We ran r²SCAN+U on AlNpO3 (R-3c) and found that its formation energy relative to the convex hull is 0.0 meV atom⁻¹ and its ρ_calc is 9.74 g/cc.
We ran r²SCAN+U on BaNiFeF7 (Cc) and found that its formation energy relative to the convex hull is 12 meV atom⁻¹ and its ρ_calc is 4.87 g/cc.